compound, space group, method, remark, result
rock-salt HfN, "Fm-3m, no. 225", LDA, -, cell volume 87.92 Å³; number of atoms in the cell 8
Ca2ZnF6, "Immm, no. 71", PBEsol, -, cell volume 221.0 Å³; number of atoms in the cell 18; volume per atom 12.28 Å³
ScZr2Sb, "I-4, no. 82", r2SCAN+rVV10, -, cell volume 738.2 Å³; number of formula units Z 8
MgPd4Zn2Ga, "P4/mmm, no. 123", MACE-MPA-0 (machine-learned potential), -, cell volume 119.5 Å³; number of formula units Z 1
AgFe2IO6, "R3, no. 146", SevenNet-0 (machine-learned potential), -, "cell volume (hexagonal axes, Z = 3) 378.8 Å³"
AlB3N4, "Amm2, no. 38", HSE06, -, cell volume 115.7 Å³; number of formula units Z 2; volume per atom 7.231 Å³
rutile-type SiO2, -, PBEsol, -, cell volume 47.19 Å³; number of atoms in the cell 6
Zn5S4Te, R3m, Stillinger-Weber (force field), -, "cell volume (hexagonal axes, 30 atoms) 653.3 Å³"
AlBN2, "P21, no. 4", r2SCAN, -, cell volume 144.0 Å³; number of atoms in the cell 16
Cd3PCl3, P-3m1, r2SCAN+rVV10, -, cell volume 358.7 Å³; number of formula units Z 2
Rb2Li2SeTe, "P4mm, no. 99", r2SCAN, -, cell volume 177.2 Å³; number of formula units Z 1
TiCoGe2, P4/mmm, MACE-MPA-0 (machine-learned potential), -, cell volume 55.56 Å³; number of formula units Z 1; volume per atom 13.89 Å³
CsBiF6, "R-3, no. 148", PBE, doubtful, "cell volume (hexagonal axes, 24 atoms) 509.6 Å³; volume per atom 21.23 Å³"
YFeF6, "Fm-3m, no. 225", PET-OMat-S (machine-learned potential), -, cell volume (32 atoms) 566.3 Å³
GaAl6NAs6, "Cm, no. 8", r2SCAN, -, cell volume (28 atoms) 575.4 Å³; volume per atom 20.55 Å³
O3-NaCoO2, R-3m, LDA, -, cell volume (hexagonal axes) 106.7 Å³; number of formula units Z 3